Formula; Symmetry; Theory; Result
ZrWS4; P-6m2; PBE+D3(BJ); unit cell volume (Z = 1) 115.7 Å³
Pb27Ti2WO33; P1; r2SCAN+rVV10; "cell volume V 1141 Å³; number of atoms in the cell 63"
LiBaBO3; P213; r²SCAN; conventional cell volume (24 atoms) 318.2 Å³
W2RuCuAl8; P312; r²SCAN; "cell volume V 175.8 Å³; number of formula units Z 1"